First-principles data

PBEsol with the coupling to phonons gives Pd4Be7Si (P-3m1) a Sommerfeld coefficient γ of 12.29 mJ/(mol K²).
PBEsol with the coupling to phonons gives D8m pentamolybdenum trisilicide a Sommerfeld coefficient γ of 15.21 mJ/(mol K²).
PBEsol with the coupling to phonons predicts that HoCd2 (P6/mmm, No. 191) has a Sommerfeld coefficient γ of 6.55 mJ/(mol K²).
PBEsol with the coupling to phonons predicts that Nb3MoSe8 (Pm, No. 6) has a Sommerfeld coefficient γ of 43.59 mJ/(mol K²).
PBEsol with the coupling to phonons predicts that InSb4Te7 (P-3m1, No. 164) has a Sommerfeld coefficient γ of 14.94 mJ/(mol K²).